Computed values

formula  symmetry  theory  bulk modulus B [GPa]  expt.
SrC2  P3121  r2SCAN  47  -
AgNiSn  F4̄3m  PBEsol  112  -
Hf₂TcSi₂  P4/mbm  r2SCAN  183  -
Nb2WAl  P4/mmm  PET-MAD-S 1.6 (machine-learned potential)  163  -
Ca₃Cu₂Ge₃  Cmcm  r2SCAN  65  -
C₁₆H₂₀AuN₄NaO₄S₆  P1̄  r2SCAN+rVV10  14  -
TaRuAs  F-43m  r2SCAN  207  -
BaBe₃O₄  P6̄2c  r2SCAN  144  -
Rh₄CuZnGa₂  P4/mmm  PET-MAD-S 1.6 (machine-learned potential)  188  -
dolomite CaMg(CO₃)₂  R3̄  SCAN  102  bulk modulus = 90.7 GPa (dolomite, powder, K0' = 4, high-pressure X-ray diffraction)
In₅PSb₄  R3m  PET-OMat-S (machine-learned potential)  40  -
Mg₂Zn₃S₄Se  Imm2  PET-OMAD-S (machine-learned potential)  64  -